DFT results

Q: What does r2SCAN give for LaGeBO₅ stillwellite [P3₁]?
A: The gravimetric heat capacity at constant volume (298 K) is 0.439 J/g·K.

Task: estimate the r2SCAN+rVV10 result for tetragonal BiOCl.
Answer: gravimetric heat capacity at constant volume (298 K) 0.256 J/g·K

Q: What does r2SCAN+rVV10 give for Ag2TeSeS2 [Cc]?
A: The gravimetric heat capacity at constant volume (298 K) is 0.292 J/g·K.

Task: estimate the r2SCAN result for Mg2HfZrN4 [P2/m].
Answer: gravimetric heat capacity at constant volume (298 K) 0.405 J/g·K

Q: What does r2SCAN give for Cs₂SnF₆ [P-3m1]?
A: The gravimetric heat capacity at constant volume (298 K) is 0.396 J/g·K.

Q: What does r2SCAN+rVV10 give for TlPb₂Cl₅ [P2₁/c]?
A: The gravimetric heat capacity at constant volume (298 K) is 0.244 J/g·K.

Q: What does r2SCAN give for FeAsP [Pmn2₁]?
A: The gravimetric heat capacity at constant volume (298 K) is 0.393 J/g·K.

Task: estimate the r2SCAN+rVV10 result for La₂NI₃ [C2/m].
Answer: gravimetric heat capacity at constant volume (298 K) 0.210 J/g·K

Task: estimate the r2SCAN result for B-type Sc2O3 [C2/m].
Answer: gravimetric heat capacity at constant volume (298 K) 0.686 J/g·K

Task: estimate the r2SCAN result for Ag₂MgSnS₄ [P-42m].
Answer: gravimetric heat capacity at constant volume (298 K) 0.375 J/g·K

Q: What does r2SCAN+rVV10 give for TiSnS3 [Pnma]?
A: The gravimetric heat capacity at constant volume (298 K) is 0.433 J/g·K.

Task: estimate the r2SCAN result for KLiTiF₆ [P312].
Answer: gravimetric heat capacity at constant volume (298 K) 0.896 J/g·K

Q: What does r2SCAN+U give for Rb₃MnO₃ [P2₁/c]?
A: The gravimetric heat capacity at constant volume (298 K) is 0.428 J/g·K.

Task: estimate the r2SCAN+U+rVV10 result for CrBr3 [R-3].
Answer: gravimetric heat capacity at constant volume (298 K) 0.323 J/g·K

Task: estimate the r2SCAN result for BaSi(BO₃)₂ [R-3].
Answer: gravimetric heat capacity at constant volume (298 K) 0.523 J/g·K

Task: estimate the r2SCAN result for Ba2SrSc2O6 [I4/mmm].
Answer: gravimetric heat capacity at constant volume (298 K) 0.421 J/g·K

Task: estimate the r2SCAN+U result for Mn₄SiO₇ [P6₃].
Answer: gravimetric heat capacity at constant volume (298 K) 0.619 J/g·K

Q: What does r2SCAN give for ordered Mg₀.₇₅Zn₀.₂₅O [Cm]?
A: The gravimetric heat capacity at constant volume (298 K) is 0.730 J/g·K.

Task: estimate the r2SCAN result for TiSn₃O₈ [Immm].
Answer: gravimetric heat capacity at constant volume (298 K) 0.417 J/g·K

Q: What does r2SCAN+U give for PbNiF6 [R-3]?
A: The gravimetric heat capacity at constant volume (298 K) is 0.448 J/g·K.

Task: estimate the r2SCAN+rVV10 result for KLi2(OH)3 [P21/m].
Answer: gravimetric heat capacity at constant volume (298 K) 1.32 J/g·K

Q: What does r2SCAN+U give for ordered Mg₀.₅Zn₀.₅V₂O₅ [Amm2]?
A: The gravimetric heat capacity at constant volume (298 K) is 0.642 J/g·K.

Task: estimate the r2SCAN result for YAgSeS [Cmm2].
Answer: gravimetric heat capacity at constant volume (298 K) 0.309 J/g·K

Q: What does r2SCAN give for Sr₂H₃I [P-3m1]?
A: The gravimetric heat capacity at constant volume (298 K) is 0.329 J/g·K.